{"formula": "cubic MgCu2Si", "sg": "No. 225", "xc": "r²SCAN", "formation energy from the elements [eV per atom]": -0.02}